With r2SCAN+rVV10, we obtain for Al<sub>2</sub>ZnTeSe<sub>3</sub> (P1, no. 1) a stiffness coefficient c<sub>11</sub> of 65.9 GPa, a stiffness coefficient c<sub>12</sub> of 32.1 GPa, a stiffness coefficient c<sub>13</sub> of 35.3 GPa, a stiffness coefficient c<sub>22</sub> of 63.8 GPa, a stiffness coefficient c<sub>23</sub> of 34.9 GPa and a stiffness coefficient c<sub>33</sub> of 67.3 GPa.
Calculations on monoclinic NaSbS2 (C2/c) with DFT-r2SCAN yield a stiffness coefficient c<sub>44</sub> of 8.9 GPa, a stiffness coefficient c<sub>55</sub> of 21.6 GPa, a stiffness coefficient c<sub>66</sub> of 19.7 GPa, a stiffness coefficient c<sub>15</sub> of -4.6 GPa, a stiffness coefficient c<sub>25</sub> of 0.5 GPa and a stiffness coefficient c<sub>35</sub> of -9.8 GPa.